Computed values

When InLuS₂ (R-3m) is calculated with DFT (r2SCAN), the unit-cell volume (hexagonal axes, 12 atoms) is 295.0 Å³.
We ran DFT-PBEsol on Co₄Cr₅V (P4/mmm) and found that its volume of the unit cell is 112.1 Å³ and its number of atoms in the cell is 10.